- CrBi3As [C2/c, monoclinic]: r2SCAN+rVV10 (remark: the magnetic order is undecided) largest atomic moment 2.85 μB, magnetisation 0.00 T, size of the spin polarisation at Fermi level 27 %, lead of parallel spins over the best other order -119 meV per magnetic atom
- Gd2Y2O4TeF2 [R-3m]: DFT-r2SCAN largest atomic moment 6.86 μB, magnetisation 0.00 T, lead of parallel spins over the best other order -5 meV per magnetic atom